Crystal & Space group & Functional & Density of states at the Fermi level [per eV per atom] \\
\hline
orthorhombic Zr6Ru5Pd & Immm & DFT (r2SCAN) & 0.66 \\